DFT results

Calculations on InSn3As (space group P-42m) with r2SCAN+rVV10 yield an E_form of -0.11 eV per atom. With r2SCAN, we obtain for Ru2 Sc1 Ti1 (space group Fm3̄m) an E_form of -0.70 eV per atom. With r2SCAN+rVV10, we obtain for Cl8 K1 Pu1 Zn2 (space group R3̄) an E_form of -1.89 eV per atom. With r2SCAN+rVV10, we obtain for C₄H₁₂Br₄PtS₂ (space group P2₁/c) an E_form of -0.27 eV per atom. With r2SCAN, we obtain for CuZnSn (space group F-43m) an E_form of -0.01 eV per atom. With r2SCAN+U, we obtain for Ba3Fe2SnO9 (space group P-3m1) an E_form of -2.27 eV per atom. Calculations on orthorhombic CaH₂ with SCAN (remark: doubtful: it includes the strain energy of another functional's geometry) yield an E_form of -0.68 eV per atom. Experimentally, it has a formation enthalpy of -186.2 kJ/mol, or -0.6433 eV/atom (298 K). With r2SCAN, we obtain for Cr2 Na2 O7 (space group P1̄) an E_form of -1.95 eV per atom. When it is measured, the formation enthalpy is -1.853 eV/atom (298 K). Calculations on Cu1 Rh1 Y2 (space group Fm3̄m) with r2SCAN yield an E_form of -0.55 eV per atom. With PBE+D3, we obtain for Eu1 Ga2 Se4 (space group Fddd) an E_form of -1.04 eV per atom. Calculations on Fe3 O4 (space group Imma) with r2SCAN+U yield an E_form of -1.65 eV per atom. In experiments on Fe3 O4 (α, Fd-3m), the formation enthalpy is -267.9 kcal/mol (298 K). Calculations on In1 Li1 P1 (space group P3̄m1) with PBEsol+D3(BJ) yield an E_form of -0.42 eV per atom. Calculations on Al1 Cr1 La2 S6 (space group P2₁/c) with r2SCAN yield an E_form of -1.82 eV per atom. With PBEsol, we obtain for Al2 Ga1 N5 Sc2 (space group R3m) an E_form of -1.33 eV per atom. Calculations on Ir1 Sn2 (space group Im3̄m) with r2SCAN yield an E_form of -0.10 eV per atom. Calculations on I1 La2 Ru2 (space group P6₃/mmc) with r2SCAN+rVV10 yield an E_form of -0.69 eV per atom.